r²SCAN+U gives copper tin fluoride (CuSnF6) (C2/c, monoclinic) a sizes of spin moments (with spin-orbit coupling, Cu) of 0.83 μB. r²SCAN+rVV10 gives Li2CuI4 (P-42m) a sizes of spin moments (with spin-orbit coupling, Cu) of 0.36 μB. r2SCAN predicts that CoHf6N4 (Cmcm) has a sizes of spin moments (with spin-orbit coupling, Co) of 0.82 μB. r²SCAN+U+rVV10 gives thallium nickel ruthenium chloride (TlNiRuCl6) (P312, trigonal) a sizes of spin moments (with spin-orbit coupling, Ni) of 1.66 μB and a sizes of spin moments (with spin-orbit coupling, Ru) of 0.69 μB. r2SCAN gives cesium lithium iridium oxide (CsLi6IrO6) (R-3m, rhombohedral) a sizes of spin moments (with spin-orbit coupling, Ir) of 0.78 μB and a sizes of spin moments (with spin-orbit coupling, O) of 0.09 μB. r2SCAN gives intermetallic Sc3WFe8 (R3m, rhombohedral) a sizes of spin moments (with spin-orbit coupling, W) of 0.87 μB, a sizes of spin moments (with spin-orbit coupling, Fe) of 2.48 μB and a net spin moment (with spin-orbit coupling) of 14.76 μB per formula unit. r²SCAN+U+rVV10 predicts that sodium thallium cobalt chloride (NaTlCo2Cl6) (C2/c, monoclinic) has a sizes of spin moments (with spin-orbit coupling, Co) of 2.56 μB. r2SCAN predicts that intermetallic Ni5Rh4Ir (C2/m, monoclinic) has a sizes of spin moments (with spin-orbit coupling, Ni) of 0.89 μB, a sizes of spin moments (with spin-orbit coupling, Rh) of 0.63 μB, a sizes of spin moments (with spin-orbit coupling, Ir) of 0.46 μB and a net spin moment (with spin-orbit coupling) of 7.06 μB per formula unit.